Calculated properties

Task: estimate the r2SCAN+rVV10 with HSE06 band edges result for orthorhombic BaB2Se6(001) contacted by hexagonal Hf5Ge3(10-10) (remark: this method failed a lab check: a barrier's change between two metals on one substrate).
Answer: barrier height Φ_Bn 1.24 eV and barrier height Φ_Bp 1.35 eV

Task: estimate the r2SCAN with HSE06 band edges result for a Fe3Si/Si(111) Schottky junction.
Answer: barrier height Φ_Bn 0.417 eV and barrier height Φ_Bp 0.702 eV

Q: What does r2SCAN+rVV10 with HSE06 band edges give for tetragonal TeO2(100) contacted by ε-Ni3N(11-21) (remark: this method failed a lab check: a barrier's change between two metals on one substrate)?
A: The barrier height Φ_Bn is 1.71 eV and the barrier height Φ_Bp is 2.41 eV.

Task: estimate the r2SCAN+rVV10 with HSE06 band edges result for tetragonal Ga2AsP(100) [zincblende (110)] contacted by monoclinic TaAs2(20-1) (remark: this method failed a lab check: a barrier's change between two metals on one substrate).
Answer: barrier height Φ_Bn 0.91 eV and barrier height Φ_Bp 0.85 eV

Task: estimate the r2SCAN with hybrid band edges result for the amorphous Sc0.9Al0.1O1.5–Ge interface (remark: a learned potential made the glass; this method failed its lab check).
Answer: conduction band offset (Sc0.9Al0.1O1.5 relative to Ge) 2.699 eV and valence band offset (Ge relative to Sc0.9Al0.1O1.5) 2.643 eV

Task: estimate the r2SCAN+rVV10 with HSE06 band edges result for orthorhombic GeSe(100) contacted by cubic Laves phase LuIr2(111) (remark: this method failed a lab check: a barrier's change between two metals on one substrate).
Answer: barrier height Φ_Bn 0.19 eV and barrier height Φ_Bp 1.14 eV

Q: What does r2SCAN with HSE06 band edges give for an ErBi/AlGaN2(0001) Schottky junction (remark: this method failed its lab check; 4f levels left out)?
A: The barrier height Φ_Bn is 1.33 eV and the barrier height Φ_Bp is 2.85 eV.

Task: estimate the r2SCAN+rVV10 with HSE06 band edges result for defect chalcopyrite ZnIn2Se4(100) contacted by cubic ZrRh3(110) (remark: this method failed a lab check: a barrier's change between two metals on one substrate).
Answer: barrier height Φ_Bn 0.793 eV and barrier height Φ_Bp 1.02 eV